Computed values

According to r2SCAN+rVV10, Fr2TlYCl6 (Fm-3m) has a nearest neighbours (Y–Cl) of 2.62 Å, a nearest neighbours (Tl–Cl) of 3.02 Å and a nearest neighbours (Fr–Cl) of 3.99 Å.
According to r2SCAN meta-GGA, TmAgSe2 (P212121) (remark: 4f levels left out) has an energy above hull of 5 meV/atom and a density of 7.48 g/cm³. In the lab, it shows a density of 7.35 g/cm³ (orthorhombic, AgErSe2 type, X-ray density).
According to r2SCAN meta-GGA, Ni5Zn2 (Cccm) has a magnetisation of 0.26 T and a spin polarisation at Fermi level of -62 %.
At the r2SCAN meta-GGA level, Li2BiIO5 (P3) shows a magnetic moment of 0.0 μB per atom.
According to r2SCAN meta-GGA, PdCuAsO (P4/nmm) has a volume of 17 Å³ per atom.
At the HSE06 hybrid DFT level, Sr3CoRhO6 (C2/c) shows an electronic permittivity of 4.75, a refractive index of 2.18, a birefringence of 0.394, a reflectance below the gap of 0.138 and an electronic polarisability of 19.5 Å³ per formula unit.
At the r2SCAN meta-GGA level, the (100) GdP5 surface (P21/m) (half a plane of Gd termination above 3 P, 2 P, 2 P, 3 P, 2 Gd and 3 P) shows an outer atoms move out from slab middle (Gd) of -1.38 Å.
At the r2SCAN meta-GGA level, Pd5Ge (C2/m) shows a unscreened plasma energy of free electrons of 5.29 eV, a least unscreened plasma energy over polarisations of 4.62 eV, a plasmonic quality −ε1/ε2 at 633 nm of 0.41, a sunlight absorbed by an opaque piece of 35 %, a daylight through a 10 nm film of 27 % and a width of hyperbolic range of 0.00 eV.
At the r2SCAN+rVV10 level, the C (0001) [P63/mmc]/AlF3 (0001) [R-3c] interface (remark: this method failed a lab check: work of separation) shows a work of separation of 0.174 J/m².
According to OFR2, YWF6 (Fm-3m) has a density of states within about 0.2 eV of the Fermi level of 1.647 states/eV per atom.
At the r2SCAN+rVV10 with HSE06 band edges level, AlAs (100) [F-43m] on Ba2ZnO3 (001) [C2/c] shows a valence offset (film less substrate) of 2.30 eV and a conduction offset (film less substrate) of -0.19 eV.
According to r2SCAN meta-GGA, Cs3SmSb2O6 (P-3m1) has a formation energy of -2.1 eV per atom.
At the r2SCAN meta-GGA level, Sr3BCNCl2 (Pnma) (evaluated at temperature T = 300 K) shows a lattice thermal conductivity (a) of 0.82 W/(m K), a lattice thermal conductivity (b) of 3.0 W/(m K) and a lattice thermal conductivity (c) of 1.2 W/(m K).
At the r2SCAN meta-GGA level, Hf4InC2S (P-6m2) shows a nearest neighbours (Hf–C) of 2.28 Å, a nearest neighbours (Hf–S) of 2.65 Å and a nearest neighbours (Hf–In) of 3.13 Å.
At the r2SCAN meta-GGA level, the (100) Mg6AgAl surface (I4/mmm) (film 11.2 angstroms in thickness) shows a work function of 3.7 eV.
According to r2SCAN meta-GGA, the (20-21) AgTiS2 surface (P63/mmc) has a surface energy of 0.5 J/m².
At the r2SCAN meta-GGA level, La2Pt9In (Cmmm) shows an electrons per atom (filled shells, In 5s) of 1.2, a band centre from the Fermi level (filled shells, In 5s) of -6.77 eV, an electrons per atom (filled shells, In 5p) of 2.2 and a band centre from the Fermi level (filled shells, In 5p) of -3.97 eV.
According to r2SCAN + SOC, Ba3Cu3Sc4O12 (I4/mcm) has a spin magnetisation of 0.12 T.
At the r2SCAN meta-GGA level, NbTa4Mo (P3m1) shows a resistivity times mean free path, ρλ (along c) of 7.533 10⁻¹⁶ Ω m².
According to r2SCAN+rVV10 with HSE06 band edges, ML GeSe in contact with Bi (01-12) (remark: this method failed a lab check: a barrier's change between two contacts, against spectra) has an electron barrier of 1.02 eV and a hole barrier of 0.850 eV.
At the r2SCAN meta-GGA level, Rb5TlF6 (C2/m) shows an electrons per atom (filled shells, Rb 4p) of 6.0, a band centre from the valence band top (filled shells, Rb 4p) of -8.51 eV, an electrons per atom (filled shells, Tl 6s) of 1.8, a band centre from the valence band top (filled shells, Tl 6s) of -2.47 eV, an electrons per atom (filled shells, Tl 6p) of 0.5 and a band centre from the valence band top (filled shells, Tl 6p) of -2.20 eV.
According to r2SCAN meta-GGA, TiZn2Al5 (C2/m) has a theoretical band gap of 0.0 eV.
According to r2SCAN+rVV10, the ZrSiSe (001) [P4/nmm]/WB (001) [I41/amd] interface has a work of separation of 0.81 J/m², a shortest distance across of 2.68 Å and a contact potential of 0.19 eV.
According to r2SCAN meta-GGA, Mo5RhAl2 (P-4m2) has a density of states within about 0.2 eV of the Fermi level of 0.703 states/eV per atom.